Sc2SiSe5 in P-1 / r2SCAN+rVV10 / conventional cell volume 448.2 Å³ / number of formula units Z 2 / volume per atom 28.01 Å³
TiVO$_4$ in P2$_1$/c / r2SCAN+U / unit-cell volume (24 atoms) 255.6 Å³
Hf$_3$TaAl$_2$C$_2$ in P-6m2 / GGA-PBEsol / volume of the conventional unit cell (Z = 2) 251.4 Å³
SrSnTi$_2$O$_6$ in P4/mmm / GGA-PBE / conventional cell volume (10 atoms) 122.8 Å³
Li$_2$SnSe$_3$ in Cc / r²SCAN / conventional cell volume 617.8 Å³ / number of formula units Z 4
Cr$_2$WRh$_9$ in P-3m1 / GGA-PBEsol / cell volume V 160.8 Å³ / number of formula units Z 1
Li2ZnGeO4 in Cmc21 / r²SCAN / unit cell volume (32 atoms) 342.7 Å³
Ti$_4$ZnIn$_3$ in P4/mmm / r²SCAN / unit-cell volume (Z = 1) 145.4 Å³